monoclinic SnTaNbO6 (space group Cm, monoclinic), -0.5% equibiaxial strain in (001) | Hartree-Fock (remark: doubtful: the cell isn't fully relaxed) | E_strained − E_unstrained: 0.571 meV per atom | mean biaxial stress (tension positive): -0.831 GPa
gamma-nickel orthosilicate, uniaxial [111] strain of -1.5%, laterally clamped | PET-OMat-S (machine-learned potential) | E_strained − E_unstrained: 2.306 meV per atom | σ (uniaxial, tension positive): -5.176 GPa
monoclinic Mg2Ir2Ga3 (space group C2/m, monoclinic), +2.4% equibiaxial strain in (001) | r2SCAN (remark: doubtful) | E_strained − E_unstrained: 7.676 meV per atom
monoclinic AgCNS, applied [010]–[100] shear of +3% | LDA | E_strained − E_unstrained: 1.168 meV per atom | shear stress σ_s: 0.784 GPa
monoclinic HgZnSeS (space group Cc, monoclinic), uniaxial [010] strain of +2.4%, laterally clamped | Stillinger-Weber (force field) | E_strained − E_unstrained: 4.729 meV per atom | σ (uniaxial, tension positive): 2.598 GPa
trigonal GaAl2P3 (space group P3m1, trigonal), under biaxial strain of -3.6% in the (0001) plane, other dimensions fixed | r2SCAN | E_strained − E_unstrained: 41.01 meV per atom | mean biaxial stress (tension positive): -9.523 GPa
B3 beryllium sulfide, under uniaxial strain of +2% in the [110] direction | PBEsol | E_strained − E_unstrained: 2.818 meV per atom | σ (uniaxial, tension positive): 3.187 GPa
MgCd3S2Se2 (space group R3m), +2% biaxial strain in the (0001) plane | PET-OMat-S (machine-learned potential) | E_strained − E_unstrained: 6.254 meV per atom | mean biaxial stress (tension positive): 2.248 GPa
monoclinic AgCu (space group P21/m, monoclinic), under uniaxial strain of +0.75% in the [001] direction | MACE-MPA-0 (machine-learned potential) | E_strained − E_unstrained: 0.202 meV per atom | σ (uniaxial, tension positive): 0.565 GPa
trigonal Cr2S3Se (space group P3m1, trigonal), +1% equibiaxial strain in (0001) | optB88-vdW | E_strained − E_unstrained: 2.476 meV per atom | mean biaxial stress (tension positive): 2.231 GPa
trigonal Cs2Y2S3Te (space group P3m1, trigonal), -1.5% equibiaxial strain in (0001) | r2SCAN | E_strained − E_unstrained: 3.838 meV per atom | mean biaxial stress (tension positive): -1.332 GPa
trigonal CdZnO2 (space group P3m1, trigonal), under uniaxial strain of -1% in the [1-100] direction | PBEsol+D3 | E_strained − E_unstrained: 0.341 meV per atom | σ (uniaxial, tension positive): -0.739 GPa
tetragonal HfCuIr2Co2Al2 (space group P-4m2, tetragonal), +3% equibiaxial strain in (001) | r2SCAN (remark: doubtful) | E_strained − E_unstrained: 21.51 meV per atom
monoclinic aluminum niobate (space group P2/c, monoclinic), +1% equibiaxial strain in (100) | LDA | E_strained − E_unstrained: 1.219 meV per atom | mean biaxial stress (tension positive): 2.329 GPa
Ga7N3As3Sb (space group Imm2), -1% uniaxial strain along [100] | PET-MAD-S 1.6 (machine-learned potential) | E_strained − E_unstrained: 0.756 meV per atom | σ (uniaxial, tension positive): -1.285 GPa
monoclinic ZnGaAlS2O2 (space group C2, monoclinic), +2% equibiaxial strain in (001) | PBEsol | E_strained − E_unstrained: 6.569 meV per atom | mean biaxial stress (tension positive): 3.147 GPa
trigonal Ca2PbCl6 (space group P-31m, trigonal), +1.5% equibiaxial strain in (0001) | PET-OMAD-S+D3(BJ) (machine-learned potential) | E_strained − E_unstrained: 1.624 meV per atom | mean biaxial stress (tension positive): 0.644 GPa
Cs2AgAs (space group Cmcm), +1.5% biaxial strain in the (001) plane | PET-OMAD-S (machine-learned potential) | E_strained − E_unstrained: 1.584 meV per atom | mean biaxial stress (tension positive): 0.494 GPa
tetragonal germanium disulfide (space group I-42d, tetragonal), uniaxial [110] strain of +2.4%, laterally clamped | PBEsol | E_strained − E_unstrained: 1.226 meV per atom | σ (uniaxial, tension positive): 0.692 GPa